rhombohedral CdZn$_3$STe$_3$ [R3m, no. 160] | MS0 | electron effective mass 0.11 m_0
CaBiO2F [P21/m] | r²SCAN | electron effective mass 0.81 m_0
tetragonal Cs$_2$CuNiCl$_6$ [I4/mmm, no. 139] | r²SCAN+U+rVV10 | electron effective mass 3.80 m_0
monoclinic CaB$_{12}$H$_{12}$ [C2/c, no. 15] | r²SCAN | electron effective mass 0.72 m_0
orthorhombic BaSn$_4$Te$_5$ [Immm, no. 71] | r²SCAN+rVV10 | electron effective mass 0.14 m_0
monoclinic C$_{18}$H$_{12}$ [C2/c, no. 15] | HSE06+D3 | electron effective mass 1.26 m_0
monoclinic ZrSi$_2$O$_6$ [C2/c, no. 15] | r²SCAN | electron effective mass 7.90 m_0
tetragonal K$_2$Na$_2$SSe [P4mm, no. 99] | MS2 | electron effective mass 0.30 m_0